First-principles data

According to TPSS, Nb2WB6 [R-3m] (remark: doubtful: it includes the strain energy of another functional's geometry) has an alloy formation enthalpy from the P6/mmm parent compounds NbB2 and WB2 of -0.647 meV atom⁻¹.